When the Ti-Ag-Al compound TiAgAl6 in P4/mmm (using the TiCuAl6 cell parameters) is calculated with optB88-vdW, the density of states within about 0.2 eV of the Fermi energy is 0.555 states/eV per atom.

We ran r2SCAN on the lanthanum silver iridium oxide LaAg2IrO6 in P21/c and found that its maximum integrated spin magnetization within an atomic sphere is 0.65 μ_B and its energy of the lowest competing magnetic order relative to the lowest altermagnetic order is -7.1 meV per magnetic atom.

We ran LDA on Hf4VRu in P4/mmm (remark: not the ground state) and found that its density of states within about 0.2 eV of the Fermi energy is 1.473 states/eV per atom, its DOS spin polarization near E_F is 3.37 % and its largest local spin magnetic moment μ_spin is 1.247 μ_B.

We ran r2SCAN on the Sr-Ni-Zn compound Sr2Ni2Zn in C2/c and found that its Ni quadrupolar coupling magnitude is 8.85 MHz, its frequency of the uppermost Ni NQR line is 4.68 MHz, its principal component of the electric field gradient at the zinc site is -6.39 ×10²¹ V/m², its η_Q(Zn) is 0.14, its Zn quadrupolar coupling magnitude is 18.9 MHz and its frequency of the uppermost Zn NQR line is 5.64 MHz.